Computed values

Na2Sc2PaS6 in C2/m was studied in r2SCAN, where its hole eff. mass (7° from a) equals 15 mₑ and its hole effective mass along b equals 29 mₑ.
SrMgCo(PO4)2 in P-1 was studied in r2SCAN+U, where its m*h (20° off [110]) equals 50 mₑ.
Within r2SCAN, NpK3Rb2O6 in C2/m is found to have a hole effective mass along b of 6.1 mₑ, a hole effective mass at 11° from the a* axis of 7.0 mₑ and an effective mass of holes at 11° to the c-axis of 21 mₑ.
C11H9ClN2O2 in P-1 was studied in r2SCAN+rVV10, where its m*h (17° off [1−1−1]) equals 3.3 mₑ, its m*h (36° off [111]) equals 7.9 mₑ and its m*h (19° off [01−1]) equals 10 mₑ.
UTl2Cl5F in Cm was studied in r2SCAN+rVV10, where its hole effective mass along b equals 15 mₑ and its hole effective mass at 19° from the a* axis equals 39 mₑ.
Mn2Fe3Cr(PO4)6 in P1 was studied in r2SCAN+U, where its m*h (3° off [1−10]) equals 1.2 mₑ, its m*h (4° off [110]) equals 5.5 mₑ and its valence-band hole effective mass at an angle of 5° to the reciprocal axis c* equals 31 mₑ.
Ag8SeCl6 in R-3 was studied in r2SCAN, where its m* of holes parallel to the (001) plane equals 2.4 mₑ and its mh* (∥ c) equals 2.3 mₑ.
PdPbTeO6 in P-31c was studied in r2SCAN, where its m* of holes parallel to the (001) plane equals 1.3 mₑ and its mh* (∥ c) equals 0.79 mₑ.
AgFrCl2 in Cmcm was studied in r2SCAN+rVV10, where its mh* (∥ c) equals 0.60 mₑ and its mh* (∥ a) equals 3.2 mₑ.
LiFeP3O9 in P212121 was studied in r2SCAN+U, where its hole effective mass along b equals 35 mₑ.
Within r2SCAN, CuSiAsS in R3m is found to have a m* of holes parallel to the (001) plane of 0.45 mₑ and a mh* (∥ c) of 1.4 mₑ.
Co2S3O12 in P-1 was studied in r2SCAN+U, where its m*h (9° off [11−1]) equals 9.4 mₑ, its effective mass of holes at 17° to the c-axis equals 16 mₑ and its m*h (10° off [1−10]) equals 23 mₑ.